When P1 Ru2 Sb3 (Pm) (at T = 600 K) is calculated with r2SCAN meta-GGA, the median free path of the heat carriers is 29 nm, the median group velocity of heat-carrying phonons is 2.6 km s⁻¹ and the median τph (heat carriers) is 10 ps.
When green phase BaTm2CuO5 is calculated with HSEsol (remark: 4f levels left out), the calculated smallest valence-to-conduction band separation at the same k-point is 3.70 eV.
When Co2 Ru1 Sc3 Sn3 (P-62m) is calculated with r2SCAN meta-GGA, the mean atomic volume is 18 A^3/atom.
We ran r2SCAN with HSE06 band edges on a vacancy on the O sublattice in Hf1 O4 Zr1 (P-4m2) (at (0, 0.5, 0.2), Wyckoff 2g, synthesis conditions most conducive to this defect) (remark: further charges may be stable) and found that its defect formation energy at the valence band maximum (q = +2) is -8.13 eV, its defect formation energy at the valence band maximum (q = +1) is -3.44 eV and its defect formation energy at the valence band maximum (q = 0) is 1.09 eV.
When YCuZn4 (Pmma) is calculated with r2SCAN meta-GGA, the ΔEf is -0.3 eV per atom.
We ran r2SCAN+rVV10 with HSE06 band edges on an orthorhombic Nb5B6(010) contact to PbFCl-type LaSF(001) (remark: this method failed a lab check: a barrier's change between two metals on one substrate) and found that its electron barrier height is -0.11 eV and its hole barrier height is 2.47 eV.
When Si-site Ni in Se2 Si1 (I-42d) is calculated with HSE06 hybrid DFT, the (+/0) defect level above the top of the valence band is 0.02 eV, the (+/0) defect level below the bottom of the conduction band is 3.25 eV, the (0/−) defect level above the top of the valence band is 0.75 eV, the (0/−) defect level below the bottom of the conduction band is 2.52 eV, the (−/2−) defect level above the top of the valence band is 1.61 eV and the (−/2−) defect level below the bottom of the conduction band is 1.67 eV.
When Au2 O7 Se2 (Pba2) is calculated with r2SCAN and r2SCAN+rVV10 (remark: signs depend on the cell's orientation), the electronic contribution to the electro-optic coefficient r33 is -0.41 pm/V, the electronic contribution to the electro-optic coefficient r42 is -0.70 pm/V, the electronic contribution to the electro-optic coefficient r23 is -0.43 pm/V, the electronic contribution to the electro-optic coefficient r51 is -0.64 pm/V and the electronic contribution to the electro-optic coefficient r13 is -0.41 pm/V.
When As1 S2 (C2) is calculated with r2SCAN+rVV10, the effective hole mass for density of states calculations is 1.5 m_0, the effective density of states for holes at T = 300 K is 4.7e+19 cm^-3 and the valence-band separation Ev1 − Ev2 is 0.02 eV.
We ran r2SCAN+rVV10 on tetragonal Ba2ZnN2(001) on top of cubic Si(100) and found that its minimum atom–atom distance between film and substrate is 1.64 Å and its interface dipole potential is -3.04 eV.
We ran r2SCAN meta-GGA on inverse spinel Mg2SnO4 (Imma) and found that its bulk elastic modulus is 147 GPa.
We ran PET-OMAD-S (machine-learned potential) on Cd1 Te1 (Cmc21) and found that its GH is 13.02 GPa, its Young's modulus E in the Hill approximation is 35.28 GPa, its Poisson's ratio νH in the Hill approximation is 0.355, its polycrystalline longitudinal sound velocity is 3.152 km s⁻¹, its transverse wave speed cT in a polycrystalline solid is 1.496 km s⁻¹ and its θD from the mean sound velocity is 154.3 K. When Cd1 Te1 (F-43m) is measured, the shear modulus is 13.9 GPa (polycrystal), the Young's modulus is 37.3 GPa, the Poisson's ratio is 0.4 and the Debye temperature is 160 K (calorimetric, limit T to 0 K). When Cd1 Te1 (zincblende, F-43m) is measured, the longitudinal speed of sound is 3.35 km/s and the transverse speed of sound is 1.7 km/s (300 K).
We ran r2SCAN meta-GGA on the (100) surface of RuPS (P21/c) (ending in S over Ru) and found that its surface energy γ is 0.9 J/m^2.
We ran r2SCAN meta-GGA on Ba2 O6 Ru1 Zr1 (Fm-3m) and found that its Ru–O nearest-neighbor distance is 2.00 Å, its Zr–O nearest-neighbor distance is 2.09 Å and its Ba–O nearest-neighbor distance is 2.90 Å.
When Ir1 Ru4 Sc5 (P4/mmm) is calculated with r2SCAN meta-GGA, the ħω_p (intraband, unscreened) is 6.67 eV, the lowest bare plasma energy over all polarisations is 6.31 eV, the lowest volume plasmon energy Ep is 11.39 eV, the percentage of solar radiation absorbed by an opaque slab is 39 %, the luminous transmittance T_lum for a 10 nm thin film is 37 % and the energy width ΔE of the hyperbolic window is 0.00 eV.
When CaPtSi (P4/nmm) is calculated with SG4, the ΔEf is -0.8 eV per atom.